Computed values

Crystal & Symmetry & System & Method & Result \\
\hline
ErSF & P4/nmm & point defect $\mathrm{v_{Er}}^{0}$, erbium chemical potential at its upper limit & r2SCAN & ΔE$_{f}$ without atomic relaxation 11.14 eV \\
Pt$_{2}$Cl$_{5}$F$_{3}$ & Cm & - & r2SCAN & min. optical phonon freq. at Γ (imag. as negative) 67.63 1/cm \\
CoAlF5 & Immm & - & HSE06 & largest atomic spin magnetic moment 2.719 Bohr magnetons \\
RhFeCa$_{3}$O$_{6}$ & R$\bar{3}$c & - & r2SCAN+U & density-of-states mass of conduction electrons 12 mₑ; effective density of states in the conduction band at room temperature 1e+21 cm^-3; separation between the lowest conduction band and the next one of the same spin 0.00 eV; effective hole mass 3.7 mₑ; m$_{dh}$* 4.1 mₑ; effective density of states at the valence band edge at room temperature 2.1e+20 cm^-3 \\
alpha-AgSbS$_{2}$ & C2/c & - & r2SCAN shifted to the HSE06 gap & n (λ = 589 nm, E at 12° to a) 3.09; b-axis refractive index at 589 nm 3.12; principal index of refraction at λ = 589 nm with vibration direction 20° from c 3.57 \\
CoYSr$_{2}$O$_{6}$ & I4/mmm & - & r2SCAN+U & E$_{hull}$ 106 meV atom⁻¹; density 5.38 g/cm^3 \\
ReV$_{7}$Ca$_{12}$O$_{32}$ & P1 & - & HSE06 & calculated bandgap 2.15 eV \\
CaC$_{2}$O$_{4}$ & Pmna & point defect $\mathrm{Cl_{O}}$, Wyck. 4h, x/a = 0, y/b = 0.47, z/c = 0.18 & r2SCAN with HSE06 band edges & (0/+1) defect level above the top of the valence band 2.57 eV; (0/+1) defect level below the bottom of the conduction band 2.36 eV; (-1/0) defect level above the top of the valence band 4.77 eV \\
Sr5Ge2N6 & C2/c & - & r2SCAN & Froehlich coupling parameter of the electron polaron 1.67; polaron binding energy for electrons 65 meV; polaron mass for electrons 0.41 mₑ; hole polaron coupling constant (Froehlich alpha) 4.56; E$_{b}$ (hole polaron) 187 meV; average energy of the polar longitudinal-optic modes 38 meV \\
ZrBaI$_{6}$ & C2/m & - & r2SCAN+rVV10 & electric field gradient (EFG) V$_{zz}$ at barium nuclei -6.48 ×10²¹ V/m²; Ba-site field-gradient asymmetry parameter 0.10; Ba NQCC (absolute value) 37.0 MHz; highest zero-field quadrupole resonance frequency of the Ba nuclei 18.5 MHz; electric field gradient (EFG) V$_{zz}$ at zirconium nuclei -0.84 ×10²¹ V/m²; Zr-site field-gradient asymmetry parameter 0.59 \\
Mo$_{4}$WNb$_{3}$ & P4/mmm & - & r2SCAN & average partial charge on niobium by Bader partitioning 0.64 e; average partial charge on tungsten by Bader partitioning -0.31 e; average partial charge on molybdenum by Bader partitioning -0.40 e \\
MoP & P-6m2 & - & MS0 & basal-plane ρλ 12.99 10⁻¹⁶ Ω m²; out-of-plane (c-axis) ρλ product 9.274 10⁻¹⁶ Ω m² \\
P63/mmc Co(0001) on P42/mnm TaO2(100) & - & - & r2SCAN+rVV10 & ideal work of separation 1.95 J m⁻²; shortest interatomic distance across the interface 1.98 Å; contact potential 0.49 eV \\
SnNi$_{5}$Lu & Pnma & - & r2SCAN & Sn 5s PDOS per atom integrated over occupied states 1.4; Sn 5s-band center vs. E$_{F}$ (occupied states) -8.63 eV; Sn 5p PDOS per atom integrated over occupied states 3.0; Sn 5p-band center vs. E$_{F}$ (occupied states) -4.13 eV \\
KB$_{2}$SbO$_{6}$ & R$\bar{3}$ & - & SevenNet-0 (machine-learned potential) & formation enthalpy -2.08 eV per atom \\
α-Al2O3 & R-3c & interstitial H next to interstitial O & HSE06 & binding energy for ($\mathrm{H_{i}}$–$\mathrm{O_{i}}$)$^{+2}$ formed from $\mathrm{H_{i}}^{+1}$ + $\mathrm{O_{i}}^{+1}$ (positive means attraction) -0.15 eV; binding energy for ($\mathrm{H_{i}}$–$\mathrm{O_{i}}$)$^{+1}$ formed from $\mathrm{H_{i}}^{+1}$ + $\mathrm{O_{i}}^{0}$ (positive means attraction) 0.38 eV; binding energy for ($\mathrm{H_{i}}$–$\mathrm{O_{i}}$)$^{-1}$ formed from $\mathrm{H_{i}}^{+1}$ + $\mathrm{O_{i}}^{-2}$ (positive means attraction) 1.84 eV \\